Computed values

VTaSi (P4/nmm) by DFT (LDA) (remark: doubtful: it includes the strain energy of another functional's geometry) => formation energy -0.20 eV per atom
terbium aluminum borate (TbAl<sub>3</sub>(BO<sub>3</sub>)<sub>4</sub>) (R32) by DFT-r2SCAN (remark: signs depend on the cell's orientation) => piezoelectric stress coefficient (e11) 0.96 C/m², piezoelectric stress coefficient (e14) -0.35 C/m²
Ca<sub>2</sub>AgAl (P2<sub>1</sub>/m) by DFT-r2SCAN => daylight through a 10 nm film 43 %, width of hyperbolic range 0.00 eV, mean interband ε2 from 800 to 2500 nm 38
Y<sub>3</sub>O (P6<sub>3</sub>22), with the lattice vectors of Sc<sub>3</sub>O by DFT (LDA) => density of states within about 0.2 eV of the Fermi level 1.015 states/eV per atom
CoAsP (P2<sub>1</sub>) by DFT-r2SCAN => mean electron effective mass 1.00 electron masses
Hf<sub>2</sub>W<sub>3</sub>CN<sub>4</sub> (P3m1) by DFT-PBEsol (remark: without LO-TO splitting) => highest zone-center phonon frequency 696 cm⁻¹
HfZr<sub>2</sub>NbTe<sub>8</sub> (C2/m) by MS-B86bl (remark: doubtful: it includes the strain energy of another functional's geometry) => formation energy -0.75 eV per atom
YAG (YAG) (Ia-3d), oxygen vacancy by DFT-HSE06 (remark: further charges may be stable) => emission width at 300 K (hole capture at charge +1) 0.83 eV
Rb<sub>2</sub>Te<sub>5</sub> (C2/m) by DFT-PBEsol => formation energy -0.52 eV per atom
TaNb3C4 (Cmmm) by DFT-r2SCAN => bulk modulus 319 GPa
YNb<sub>3</sub>S<sub>6</sub> (P6<sub>3</sub>/mcm), electrons as charge carriers by HSE06 + spin-orbit coupling => Seebeck coefficient at 300 K (doping 1e+18 per cm³) -493 μV/K, Seebeck coefficient at 300 K (doping 1e+19 per cm³) -297 μV/K, Seebeck coefficient at 300 K (doping 1e+20 per cm³) -122 μV/K
K<sub>6</sub>H<sub>2</sub>ClF<sub>3</sub> (Cm) by DD-r²SCANH+SOC => calculated smallest direct gap 7.059 eV
Y5CuW8O32 (C2) by DFT-r2SCAN => cohesive energy with spin-orbit coupling 6.58 eV/atom
U2Co3Si (P63/mmc) by PBEsol+SOC => density of states within about 0.4 eV of the Fermi level 1.610 states/eV per atom, largest spin moment on one atom 0.120 μB, largest orbital moment on one atom, in size 0.076 μB
LaY3Au4 (R-3m) by DFT-r2SCAN => electrons per atom (filled shells, Au 5d) 9.6, band centre from the Fermi level (filled shells, Au 5d) -5.00 eV
Ta<sub>11</sub>In<sub>4</sub> (P2/m) by DFT-r2SCAN => density 14.49 g/cm³, cohesive energy 6.43 eV/atom, states at Fermi level 0.56 per eV per atom